Simulation summary

r2SCAN+rVV10 gives Cl$_6$HPa [P-1, no. 2] an electric field gradient V$_{zz}$ at Pa of 30.0 ×10²¹ V/m², a Pa quadrupolar asymmetry parameter η$_Q$ of 0.09, an electric field gradient V$_{zz}$ at H of 0.54 ×10²¹ V/m², a H quadrupolar asymmetry parameter η$_Q$ of 0.16, an absolute value of the nuclear quadrupole coupling constant of hydrogen of 0.038 MHz and a maximum hydrogen nuclear quadrupole resonance (NQR) frequency of 0.030 MHz.